ZnBa$_{4}$N$_{3}$F (I4mm) / r²SCAN+rVV10 / unit cell volume (Z = 2): 397.8 Å³
CsPF4 (C2) / HSE06 / unit cell volume (Z = 2): 261.3 Å³
WFe$_{3}$ (Fm-3m) / MACE-MPA-0 (machine-learned potential) / unit cell volume (16 atoms): 198.7 Å³
ZrHfGe$_{2}$As$_{2}$ (P4mm) / optPBE-vdW / unit cell volume (6 atoms): 115.4 Å³
Sc$_{4}$N$_{2}$S$_{3}$ (C2/c) / r2SCAN / unit cell volume (Z = 4): 597.2 Å³
M-niobia / r²SCAN+SOC / unit cell volume: 1591 Å³ / number of atoms in the cell: 112
AlPtTa (I4mm) / HSE06 / unit cell volume: 92.64 Å³ / number of formula units Z: 2
L12 InPt$_{3}$ (Pm-3m) / rev-vdW-DF2 / unit cell volume (4 atoms): 65.26 Å³ / volume per atom: 16.31 Å³
Hf$_{4}$CN$_{3}$ (Cmmm) / r2SCAN / unit cell volume: 189.1 Å³ / number of atoms in the cell: 16
FeLaCN (P4/nmm) / PBEsol / unit cell volume: 95.04 Å³ / number of atoms in the cell: 8 / volume per atom: 11.88 Å³
Cd$_{3}$SSe$_{2}$ (I-4m2) / PBEsol / unit cell volume: 323.2 Å³ / number of atoms in the cell: 12
ErRuO4 (P-1) / r2SCAN / unit cell volume (Z = 4): 281.3 Å³ / volume per atom: 11.72 Å³
delafossite CuRhO2 (R-3m) / PBE / unit cell volume (hexagonal axes, 12 atoms): 144.8 Å³
BAl$_{3}$N$_{2}$P$_{2}$ (Pm) / PBE / unit cell volume: 106.4 Å³ / number of atoms in the cell: 8 / volume per atom: 13.30 Å³
Ca3Zn2Al4 (C2/m) / r2SCAN / unit cell volume: 396.7 Å³ / number of atoms in the cell: 18
TaCrMo$_{2}$N$_{4}$ (P-3m1) / TM / unit cell volume (8 atoms): 78.00 Å³
BeMg$_{3}$C$_{8}$ (Immm) / rVV10 / unit cell volume: 291.6 Å³ / number of formula units Z: 2
CsMnN2 (Cmce) / r2SCAN / unit cell volume: 606.7 Å³ / number of atoms in the cell: 32
Ti$_{3}$Mg$_{11}$O$_{14}$ (R3) / r2SCAN / unit cell volume (hexagonal axes, Z = 3): 794.6 Å³
pyrochlore V$_{2}$Y$_{2}$O$_{7}$ / r²SCAN+U / unit cell volume (Z = 8): 1001 Å³
Sn$_{2}$TeSe (P-6m2) / r2SCAN / unit cell volume: 121.3 Å³ / number of formula units Z: 1
Al$_{2}$Cs$_{2}$As$_{2}$O$_{7}$ (Imm2) / r2SCAN / unit cell volume (Z = 2): 490.4 Å³ / volume per atom: 18.86 Å³
C9F5N (P-1) / rVV10 / unit cell volume (30 atoms): 386.3 Å³
Ga2TeSe (P-6m2) / rVV10 / unit cell volume: 228.2 Å³ / number of formula units Z: 2 / volume per atom: 28.52 Å³
IrFeMn (Imm2) / r2SCAN / unit cell volume (Z = 2): 81.36 Å³
AuBaSi (P6$_{3}$/mmc) / r²SCAN+rVV10 / unit cell volume (6 atoms): 160.5 Å³
W$_{3}$Ta$_{4}$Ti$_{2}$ (P-3m1) / r2SCAN / unit cell volume (9 atoms): 152.3 Å³
trigonal rubidium hexafluorogermanate / r2SCAN / unit cell volume (Z = 1): 140.4 Å³
SbBO3 (P21) / r²SCAN+D4 / unit cell volume: 139.1 Å³ / number of atoms in the cell: 10
YbNaSe$_{2}$ (R-3m) / r2SCAN / unit cell volume (hexagonal axes): 300.7 Å³ / number of atoms in the cell: 12
InLi$_{6}$N$_{3}$ (P-1) / r²SCANh / unit cell volume (20 atoms): 214.8 Å³
LiAgCoCl6 (C2/c) / r²SCAN+U / unit cell volume: 757.4 Å³ / number of formula units Z: 4